{"compound": "Sc2TlC", "space_group": "#194", "method": "DFT-r2SCAN", "volume of the conventional unit cell [Å³]": 298.2, "number of atoms in the cell": 16}
{"compound": "vanadium dioxide fluoride", "space_group": "#1", "method": "DFT-r2SCAN", "volume of the conventional unit cell (Z = 2) [Å³]": 99.36}
{"compound": "cubic scandium mononitride", "method": "revPBE", "volume of the conventional unit cell [Å³]": 93.76, "number of atoms in the cell": 8}
{"compound": "La4AgAuGe4", "space_group": "Cm", "method": "PET-OMAD-S (machine-learned potential)", "volume of the conventional unit cell (Z = 2) [Å³]": 485.1, "volume per atom [Å³]": 24.25}
{"compound": "Hg2GaAl", "space_group": "C2/m", "method": "r²SCAN+SOC", "volume of the conventional unit cell [Å³]": 162.7, "number of formula units Z": 2, "volume per atom [Å³]": 20.33}
{"compound": "In2PAs", "space_group": "#216", "method": "PET-OMat-S+D3(BJ) (machine-learned potential)", "volume of the conventional unit cell [Å³]": 1731, "number of formula units Z": 16, "volume per atom [Å³]": 27.04}
{"compound": "germanium(II) sulfide", "space_group": "#160", "method": "PET-OMat-S (machine-learned potential)", "volume of the conventional unit cell (hexagonal axes) [Å³]": 126.9, "number of atoms in the cell": 6, "volume per atom [Å³]": 21.16}
{"compound": "LiCu3SeS", "space_group": "P21/m", "method": "DFT-r2SCAN", "volume of the conventional unit cell [Å³]": 233.6, "number of atoms in the cell": 12}
{"compound": "ScTiAu4Al2", "space_group": "#123", "method": "MACE-MPA-0 (machine-learned potential)", "volume of the conventional unit cell [Å³]": 138.0, "number of formula units Z": 1}
{"compound": "HfPtSe2Te2", "space_group": "Cm", "method": "rVV10", "volume of the conventional unit cell (12 atoms) [Å³]": 319.7}
{"compound": "CsPtAg", "space_group": "#187", "method": "DFT-r2SCAN", "volume of the conventional unit cell [Å³]": 94.95, "number of atoms in the cell": 3, "volume per atom [Å³]": 31.65}
{"compound": "VRuAu2", "space_group": "#123", "method": "DFT-r2SCAN", "remark": "doubtful", "volume of the conventional unit cell [Å³]": 62.25, "number of formula units Z": 1}
{"compound": "CaSn3Ta4O14", "space_group": "R-3m", "method": "DFT-PBEsol", "volume of the conventional unit cell (hexagonal axes) [Å³]": 883.3, "number of atoms in the cell": 66, "volume per atom [Å³]": 13.38}
{"compound": "RbNa2CuO2", "space_group": "Pnnm", "method": "DFT-r2SCAN", "volume of the conventional unit cell [Å³]": 213.1, "number of atoms in the cell": 12, "volume per atom [Å³]": 17.76}
{"compound": "Ga2AlNAs2", "space_group": "#156", "method": "DFT-r2SCAN", "volume of the conventional unit cell [Å³]": 225.4, "number of atoms in the cell": 12}
{"compound": "Hf2SiGeO8", "space_group": "#65", "method": "DFT-r2SCAN", "volume of the conventional unit cell [Å³]": 251.5, "number of atoms in the cell": 24}
{"compound": "MgSnO3", "space_group": "P4mm", "method": "DFT (LDA)", "volume of the conventional unit cell (5 atoms) [Å³]": 66.11}
{"compound": "Mg2Ni5O8", "space_group": "#71", "method": "r²SCAN+U", "volume of the conventional unit cell [Å³]": 281.1, "number of formula units Z": 2}
{"compound": "In4AlBi3Sb2", "space_group": "#5", "method": "DFT-r2SCAN", "volume of the conventional unit cell [Å³]": 716.5, "number of formula units Z": 2}
{"compound": "orthorhombic sodamide", "method": "DFT-r2SCAN", "volume of the conventional unit cell (Z = 16) [Å³]": 720.0}
{"compound": "Ag3Au", "space_group": "P-3m1", "method": "PET-OMat-S (machine-learned potential)", "volume of the conventional unit cell [Å³]": 71.30, "number of formula units Z": 1, "volume per atom [Å³]": 17.83}
{"compound": "CdMg3S2Se2", "space_group": "#35", "method": "PET-OMat-S (machine-learned potential)", "volume of the conventional unit cell [Å³]": 410.8, "number of formula units Z": 2}
{"compound": "Si5GeN8", "space_group": "#82", "method": "MACE-MPA-0 (machine-learned potential)", "volume of the conventional unit cell (28 atoms) [Å³]": 281.5, "volume per atom [Å³]": 10.05}
{"compound": "In2Se", "space_group": "P-3m1", "method": "HSE06+D3", "volume of the conventional unit cell [Å³]": 77.28, "number of atoms in the cell": 3}